Simulation summary

PbHg<sub>4</sub>Zn<sub>4</sub>Sn<sub>3</sub>O<sub>16</sub> in P2 by r²SCAN -> density 8.38 g cm⁻³, cohesive energy 3.56 eV per atom
Al4Ge9SiO26 in P1 by r2SCAN+rVV10 -> density 5.62 g cm⁻³, ΔE vs. competing phases 40 meV atom⁻¹, cohesive energy 5.58 eV per atom
Y2PdMn3Sn4 in P-4m2 by r²SCAN (remark: doubtful: two programs disagree under PBEsol) -> density 6.836 g cm⁻³
CaO by r2SCAN+U -> density 3.38 g cm⁻³; vs experimental value: density = 3.34 g/cm³ (cubic, 298 K)